Mo3Al2Ge4 (space group C222) | anisotropic Eliashberg theory in r²SCAN | anisotropic Eliashberg Tc (r2SCAN): 0.7 K
Mo2Sc (space group Fd-3m) | anisotropic Eliashberg theory in r²SCAN | anisotropic Eliashberg Tc (r2SCAN): 3.0 K